First-principles data

PBEsol+DMFT at 600 K gives trigonal Co₂NbO₆ (space group P3̄1m, no. 162) (double counting: following, kelvin: 600) a proportion of states on the magnetic ions at the poorer edge of the DMFT band gap, defined as 0 if the gap is absent or set by a broad band of 0.0 %.
PBEsol+DMFT at 600 K gives AgMnF3 (space group Pm-3m) (double counting: following, kelvin: 600) a proportion of states on the magnetic ions at the poorer edge of the DMFT band gap, defined as 0 if the gap is absent or set by a broad band of 0.0 %.
PBEsol+DMFT at 600 K predicts that cubic LaNiO₃ (double counting: following, kelvin: 600) has a proportion of states on the magnetic ions at the poorer edge of the DMFT band gap, defined as 0 if the gap is absent or set by a broad band of 0.0 %.
PBEsol+DMFT at 600 K gives LaCuO3 (space group R-3c) (double counting: following, kelvin: 600) a proportion of states on the magnetic ions at the poorer edge of the DMFT band gap, defined as 0 if the gap is absent or set by a broad band of 0.0 %.
PBEsol+DMFT at 600 K gives monoclinic Mn₂O(CO₃) (space group Cc, no. 9) (double counting: following, kelvin: 600) a proportion of states on the magnetic ions at the poorer edge of the DMFT band gap, defined as 0 if the gap is absent or set by a broad band of 9 %.
PBEsol+DMFT at 600 K with a fixed double counting predicts that trigonal Mn₅Fe₄Si₃ (space group P3̄m1, no. 164) (double counting: fixed, kelvin: 600) has a proportion of states on the magnetic ions at the poorer edge of the DMFT band gap, defined as 0 if the gap is absent or set by a broad band of 0.0 %.
PBEsol+DMFT at 600 K with a fixed double counting predicts that hexagonal FeNiSi (space group P6₃/mmc, no. 194) (double counting: fixed, kelvin: 600) has a proportion of states on the magnetic ions at the poorer edge of the DMFT band gap, defined as 0 if the gap is absent or set by a broad band of 0.0 %.
PBEsol+DMFT at 600 K with a fixed double counting predicts that orthorhombic Zr₅Cr₅P₅H₃ (space group Pmmn, no. 59) (double counting: fixed, kelvin: 600) has a proportion of states on the magnetic ions at the poorer edge of the DMFT band gap, defined as 0 if the gap is absent or set by a broad band of 0.0 %.